DFT results

When hexagonal Al2BaO4 in P6_3 is calculated with r2SCAN, the modulus of rigidity is 41.8 GPa, the Young's modulus is 109 GPa, the negative ratio of transverse to axial strain is 0.30, the density is 4.07 g cm⁻³, the incompressibility K is 91.9 GPa and the universal anisotropy index A^U is 0.02. We ran r2SCAN+U on CaNiGe2O6 in C2/c and found that its modulus of rigidity is 55.3 GPa, its Young's modulus is 143 GPa, its negative ratio of transverse to axial strain is 0.29, its density is 4.79 g cm⁻³, its incompressibility K is 111 GPa and its universal anisotropy index A^U is 0.34. When InNTi2 MAX phase is calculated with r2SCAN, the modulus of rigidity is 94.8 GPa, the Young's modulus is 235 GPa, the negative ratio of transverse to axial strain is 0.24, the density is 6.52 g cm⁻³, the incompressibility K is 150 GPa and the universal anisotropy index A^U is 0.08. Measurements on InNTi2 (P63/mmc) find a density of 6.54 g/cm³ (hexagonal, X-ray density). When half-Heusler AuMgSn is calculated with r2SCAN, the modulus of rigidity is 30.2 GPa, the Young's modulus is 80.3 GPa, the negative ratio of transverse to axial strain is 0.33, the density is 8.46 g cm⁻³, the incompressibility K is 79.5 GPa and the universal anisotropy index A^U is 0.13. When intermetallic Sc2ZnAl9 in P4/mmm is calculated with r2SCAN, the modulus of rigidity is 35.9 GPa, the Young's modulus is 95.2 GPa, the negative ratio of transverse to axial strain is 0.32, the density is 3.29 g cm⁻³, the incompressibility K is 90.6 GPa and the universal anisotropy index A^U is 0.90. When intermetallic BaZn2Ga2 in P4/nmm is calculated with r2SCAN, the modulus of rigidity is 34.2 GPa, the Young's modulus is 84.3 GPa, the negative ratio of transverse to axial strain is 0.23, the density is 6.17 g cm⁻³, the incompressibility K is 52.6 GPa and the universal anisotropy index A^U is 0.50. When Pd2SnO6 in C2/m is calculated with r2SCAN+rVV10, the modulus of rigidity is 54.2 GPa, the Young's modulus is 135 GPa, the negative ratio of transverse to axial strain is 0.24, the density is 6.71 g cm⁻³, the incompressibility K is 53.5 GPa and the universal anisotropy index A^U is 6.2. We ran r2SCAN+U+rVV10 on VCl3·6H2O in P21/c and found that its modulus of rigidity is 8.7 GPa, its Young's modulus is 23.0 GPa, its negative ratio of transverse to axial strain is 0.32, its density is 1.92 g cm⁻³, its incompressibility K is 21.2 GPa and its universal anisotropy index A^U is 0.58. We ran r2SCAN on intermetallic YFeAl3 in Pnma and found that its modulus of rigidity is 62.3 GPa, its Young's modulus is 151 GPa, its negative ratio of transverse to axial strain is 0.21, its density is 4.19 g cm⁻³, its incompressibility K is 87.7 GPa and its universal anisotropy index A^U is 0.23. When the barium silver rhodium fluoride BaAgRhF6 in P312 is calculated with r2SCAN, the modulus of rigidity is 11.5 GPa, the Young's modulus is 32.3 GPa, the negative ratio of transverse to axial strain is 0.40, the density is 4.87 g cm⁻³, the incompressibility K is 49.9 GPa and the universal anisotropy index A^U is 3.0. When BaN8Si2Sr2Ta2 in Pca2_1 is calculated with r2SCAN, the modulus of rigidity is 49 GPa and the Young's modulus is 125 GPa. When the silver scandium selenide AgSc5Se8 in F-43m is calculated with r2SCAN+rVV10, the modulus of rigidity is 17.6 GPa, the Young's modulus is 48.6 GPa, the negative ratio of transverse to axial strain is 0.38, the density is 4.57 g cm⁻³, the incompressibility K is 66.7 GPa and the universal anisotropy index A^U is 0.69. We ran r2SCAN on SrScZn4 in P6/mmm and found that its modulus of rigidity is 36.3 GPa, its Young's modulus is 90.2 GPa, its negative ratio of transverse to axial strain is 0.24, its density is 5.24 g cm⁻³, its incompressibility K is 56.6 GPa and its universal anisotropy index A^U is 1.1. We ran r2SCAN+rVV10 on alpha-INZr and found that its modulus of rigidity is 28 GPa and its Young's modulus is 69 GPa. When the barium indium oxide Ba2InO4 in I4/mmm is calculated with r2SCAN+rVV10, the modulus of rigidity is 46 GPa and the Young's modulus is 119 GPa. When FO4PSn in Pnma is calculated with r2SCAN, the modulus of rigidity is 42.5 GPa, the Young's modulus is 105 GPa, the negative ratio of transverse to axial strain is 0.24, the density is 4.31 g cm⁻³, the incompressibility K is 49.3 GPa and the universal anisotropy index A^U is 3.6.